Simulation summary

We ran r²SCAN on Ta2NiGa3 (P63/mmc) and found that its position of the reflectivity dip is 660 nm and its reflectivity at the dip is 47 %.
We ran r²SCAN on Sn1 Ti2 (I4/mmm) and found that its position of the reflectivity dip is 390 nm and its reflectivity at the dip is 45 %.
We ran r²SCAN on As2 La1 Pd2 (P4/nmm) and found that its position of the reflectivity dip is 630 nm and its reflectivity at the dip is 41 %.
We ran r²SCAN on Au1 Co4 Se8 (F-43m) and found that its position of the reflectivity dip is 740 nm and its reflectivity at the dip is 40 %.